DFT results

Cu3PS4 (No. 31) was studied in r2SCAN, where its bulk elastic modulus equals 88 GPa.
Within r2SCAN, KYP2O7 (P21/c) is found to have a potassium phonon band centre of 96 1/cm, an yttrium phonon band centre of 193 1/cm, a phosphorus phonon band centre of 644 1/cm and an oxygen phonon band centre of 501 1/cm.
Holes in RhSnSbO6 (No. 102) was studied in r2SCAN+SOC (remark: The undoped crystal's own electrons and holes change the coefficient by 10 μV/K or more up to 10¹⁸ per cm³ at 900 K, and the second set's often at heavier doping and lower temperature too. Those values hang on the gap, and on giving electrons and holes the same relaxation time. r2SCAN usually makes a gap too narrow. HSE06 gives these bands a gap of 2.65 eV; The holes are so heavy that they may hop rather than move in bands, which the calculation assumes), where its 600 K Seebeck coefficient when doped to 1e+18 carriers per cubic centimeter equals 843 uV/K, its 600 K Seebeck coefficient when doped to 1e+19 carriers per cubic centimeter equals 645 uV/K, its 600 K Seebeck coefficient when doped to 1e+20 carriers per cubic centimeter equals 446 uV/K and its 600 K Seebeck coefficient when doped to 1e+21 carriers per cubic centimeter equals 247 uV/K.
CsScCdCl6 (P312) was studied in HSE06+BSE, where its binding energy E_bind of the lowest momentum-direct exciton equals 1.540 eV, its photon energy of the first optically allowed exciton resonance equals 3.951 eV and its index of refraction at 589 nm (excitons included) equals 1.835.